DFT results

CaCl2-type PtO2 was studied in r²SCAN, where its theoretical Eg^dir equals 1.09 eV.
Within HSE06, V2Li3Na3F12 [R-3c] is found to have a theoretical Eg^dir of 3.65 eV.